First-principles data

DFT-r2SCAN predicts that NiSi2B29As31 (Cm) has a volume of the unit cell (126 atoms) of 1761 Å³.
DFT-PBE predicts that costibite cobalt antimony sulfide (Pmn2<sub>1</sub>, orthorhombic) has a volume of the unit cell (6 atoms) of 103.4 Å³.
DFT-PBE gives Fe<sub>5</sub>CuPd<sub>2</sub>N<sub>2</sub> (I4/mmm, tetragonal) a volume of the unit cell of 231.2 Å³ and a number of atoms in the cell of 20.
r²SCAN+rVV10 predicts that CsMnPaSe<sub>4</sub> (P2<sub>1</sub>/m, monoclinic) has a volume of the unit cell of 420.4 Å³ and a number of formula units Z of 2.